Computed values

formula; space group; theory; result
LiTl2PdF6; I4/mmm; r2SCAN meta-GGA; magnitude of the Pd spin magnetic moment with spin-orbit coupling 0.60 μB
NaBaUCl6; P-31c; r2SCAN+U; "magnitude of the U spin magnetic moment with spin-orbit coupling 2.62 μB; net spin moment μ_S from a spin-orbit calculation 2.90 μB per formula unit"
bixbyite Yb2O3; -; r2SCAN meta-GGA; "magnitude of the Yb spin magnetic moment with spin-orbit coupling 0.84 μB; net spin moment μ_S from a spin-orbit calculation 0.92 μB per formula unit"
CrFe2Pt; I4/mmm; r2SCAN meta-GGA; "magnitude of the Cr spin magnetic moment with spin-orbit coupling 3.10 μB; magnitude of the Fe spin magnetic moment with spin-orbit coupling 2.97 μB; magnitude of the Pt spin magnetic moment with spin-orbit coupling 0.17 μB; net spin moment μ_S from a spin-orbit calculation 2.52 μB per formula unit"